Computed values

triclinic SnP<sub>2</sub>O<sub>3</sub>Cl<sub>8</sub> (space group P-1) by r2SCAN+rVV10 → field gradient Vzz (Sn) 6.63 ×10²¹ V/m², field gradient's asymmetry (Sn) 0.38
orthorhombic NiIr<sub>3</sub> (space group Imm2) by r2SCAN → field gradient Vzz (Ni) -1.47 ×10²¹ V/m², quadrupole coupling size (Ni) 5.75 MHz, highest NQR line (Ni) 2.88 MHz
rhombohedral Li<sub>2</sub>AgLaI<sub>6</sub> (space group R3) by r2SCAN+rVV10 → field gradient Vzz (Ag) 0.60 ×10²¹ V/m², field gradient's asymmetry (Ag) 0.00, field gradient Vzz (La) 0.68 ×10²¹ V/m², field gradient's asymmetry (La) 0.00, quadrupole coupling size (La) 3.37 MHz, highest NQR line (La) 0.722 MHz
tetragonal CaPdPtGe<sub>2</sub> (space group P4/nmm) by r2SCAN → field gradient Vzz (Ca) 0.92 ×10²¹ V/m², field gradient's asymmetry (Ca) 0.00, quadrupole coupling size (Ca) 0.904 MHz, highest NQR line (Ca) 0.194 MHz, field gradient Vzz (Pd) 4.48 ×10²¹ V/m², field gradient's asymmetry (Pd) 0.00
orthorhombic Ba<sub>5</sub>AuP<sub>2</sub>O (space group Cmc2<sub>1</sub>) by r2SCAN+rVV10 → field gradient Vzz (O) -2.96 ×10²¹ V/m², field gradient's asymmetry (O) 0.16, quadrupole coupling size (O) 1.84 MHz, highest NQR line (O) 0.548 MHz
tetragonal Ca<sub>2</sub>PtGe<sub>2</sub> (space group P4/mbm) by r2SCAN → field gradient Vzz (Ca) 1.44 ×10²¹ V/m², field gradient's asymmetry (Ca) 0.90, quadrupole coupling size (Ca) 1.42 MHz, highest NQR line (Ca) 0.278 MHz, field gradient Vzz (Ge) -12.4 ×10²¹ V/m², field gradient's asymmetry (Ge) 0.50
tetragonal Fe<sub>2</sub>CoRh (space group P4/mmm) by r2SCAN → field gradient Vzz (Fe) -0.43 ×10²¹ V/m², field gradient's asymmetry (Fe) 0.00, field gradient Vzz (Co) -0.51 ×10²¹ V/m², field gradient's asymmetry (Co) 0.00, quadrupole coupling size (Co) 5.22 MHz, highest NQR line (Co) 1.12 MHz
monoclinic K<sub>3</sub>NpO<sub>4</sub>(O<sub>2</sub>) (space group P2<sub>1</sub>/c) by r2SCAN → field gradient Vzz (Np) 65.9 ×10²¹ V/m², field gradient's asymmetry (Np) 0.86
tetragonal LaPdCuAs<sub>2</sub> (space group I-4m2) by r2SCAN → field gradient Vzz (La) 1.23 ×10²¹ V/m², field gradient's asymmetry (La) 0.00, quadrupole coupling size (La) 6.15 MHz, highest NQR line (La) 1.32 MHz, field gradient Vzz (Cu) 0.93 ×10²¹ V/m², field gradient's asymmetry (Cu) 0.00
tetragonal Zr<sub>3</sub>Mn<sub>2</sub>Au (space group P4/mmm) by r2SCAN → field gradient Vzz (Mn) -0.71 ×10²¹ V/m², field gradient's asymmetry (Mn) 0.00, quadrupole coupling size (Mn) 5.66 MHz, highest NQR line (Mn) 1.70 MHz
Rb2NaBi (space group P63/mmc) by r2SCAN+rVV10 → field gradient Vzz (Rb) -1.33 ×10²¹ V/m², field gradient's asymmetry (Rb) 0.00, quadrupole coupling size (Rb) 4.29 MHz, highest NQR line (Rb) 2.14 MHz, field gradient Vzz (Na) 1.64 ×10²¹ V/m², field gradient's asymmetry (Na) 0.00
monoclinic TiAs<sub>2</sub>Te<sub>6</sub> (space group C2/m) by r2SCAN+rVV10 → field gradient Vzz (Ti) 1.53 ×10²¹ V/m², field gradient's asymmetry (Ti) 0.90, quadrupole coupling size (Ti) 9.15 MHz, highest NQR line (Ti) 1.79 MHz, field gradient Vzz (As) -4.99 ×10²¹ V/m², field gradient's asymmetry (As) 0.24
orthorhombic MnIr<sub>2</sub>Al<sub>8</sub> (space group Immm) by r2SCAN → field gradient Vzz (Mn) 2.33 ×10²¹ V/m², field gradient's asymmetry (Mn) 0.16, quadrupole coupling size (Mn) 18.6 MHz, highest NQR line (Mn) 5.55 MHz
monoclinic RbTlGeOSe<sub>2</sub> (space group C2/m) by r2SCAN+rVV10 → field gradient Vzz (Ge) 8.89 ×10²¹ V/m², field gradient's asymmetry (Ge) 0.36, quadrupole coupling size (Ge) 42.1 MHz, highest NQR line (Ge) 6.95 MHz, field gradient Vzz (O) -9.02 ×10²¹ V/m², field gradient's asymmetry (O) 0.96
tetragonal La<sub>2</sub>Cu<sub>4</sub>AuGe<sub>3</sub> (space group P-4m2) by r2SCAN → field gradient Vzz (La) 2.80 ×10²¹ V/m², field gradient's asymmetry (La) 0.91, quadrupole coupling size (La) 14.0 MHz, highest NQR line (La) 2.73 MHz
hexagonal CaFeOS (space group P6<sub>3</sub>mc) by r2SCAN → field gradient Vzz (Ca) 3.87 ×10²¹ V/m², field gradient's asymmetry (Ca) 0.04, quadrupole coupling size (Ca) 3.82 MHz, highest NQR line (Ca) 0.818 MHz, field gradient Vzz (Fe) 9.67 ×10²¹ V/m², field gradient's asymmetry (Fe) 0.86
In2SbAs (space group I-42d) by r2SCAN+rVV10 → field gradient Vzz (In) -0.91 ×10²¹ V/m², field gradient's asymmetry (In) 0.47, quadrupole coupling size (In) 16.9 MHz, highest NQR line (In) 2.77 MHz, field gradient Vzz (Sb) -1.33 ×10²¹ V/m², field gradient's asymmetry (Sb) 0.00
orthorhombic SrAl<sub>2</sub>Ge<sub>2</sub> (space group Pnma) by r2SCAN → field gradient Vzz (Sr) -2.54 ×10²¹ V/m², field gradient's asymmetry (Sr) 0.63, quadrupole coupling size (Sr) 18.7 MHz, highest NQR line (Sr) 3.02 MHz
monoclinic Na<sub>2</sub>SrMnBr<sub>8</sub> (space group P2/m) by r2SCAN+U+rVV10 → field gradient Vzz (Na) 0.38 ×10²¹ V/m², field gradient's asymmetry (Na) 0.63, quadrupole coupling size (Na) 0.949 MHz, highest NQR line (Na) 0.505 MHz, field gradient Vzz (Sr) 5.52 ×10²¹ V/m², field gradient's asymmetry (Sr) 0.30
monoclinic CaY<sub>2</sub>Se<sub>2</sub>S<sub>2</sub> (space group P2/m) by r2SCAN+rVV10 → field gradient Vzz (Ca) -1.91 ×10²¹ V/m², field gradient's asymmetry (Ca) 0.28, quadrupole coupling size (Ca) 1.88 MHz, highest NQR line (Ca) 0.401 MHz, field gradient Vzz (Se) -5.08 ×10²¹ V/m², field gradient's asymmetry (Se) 0.54
monoclinic LiTlCdBr<sub>4</sub> (space group P2<sub>1</sub>/m) by r2SCAN+rVV10 → field gradient Vzz (Li) -0.017 ×10²¹ V/m², field gradient's asymmetry (Li) 0.81, quadrupole coupling size (Li) 0.016 MHz, highest NQR line (Li) 0.009 MHz, field gradient Vzz (Tl) -6.02 ×10²¹ V/m², field gradient's asymmetry (Tl) 0.08
tetragonal Pd<sub>9</sub>Ga<sub>2</sub>Te (space group P4/mmm) by r2SCAN → field gradient Vzz (Ga) -0.16 ×10²¹ V/m², field gradient's asymmetry (Ga) 0.00, quadrupole coupling size (Ga) 0.644 MHz, highest NQR line (Ga) 0.322 MHz, field gradient Vzz (Te) 8.12 ×10²¹ V/m², field gradient's asymmetry (Te) 0.00
orthorhombic BaAgAuTe<sub>2</sub> (space group Cmme) by r2SCAN+rVV10 → field gradient Vzz (Te) 22.5 ×10²¹ V/m², field gradient's asymmetry (Te) 0.86
tetragonal Fe<sub>2</sub>Pt<sub>3</sub>Zn (space group P4/mmm) by r2SCAN → field gradient Vzz (Fe) 2.66 ×10²¹ V/m², field gradient's asymmetry (Fe) 0.00, field gradient Vzz (Zn) -2.07 ×10²¹ V/m², field gradient's asymmetry (Zn) 0.00, quadrupole coupling size (Zn) 6.12 MHz, highest NQR line (Zn) 1.84 MHz